Computed values

Within r2SCAN+rVV10, La3YSb4Te4 (Pm) is found to have a principal EFG component V_zz at Sb of -45.73 10²¹ V/m², a field-gradient asymmetry (V_xx − V_yy)/V_zz at the Sb nucleus of 0.11 and a max ν_NQR(¹²¹Sb) of 179.7 MHz.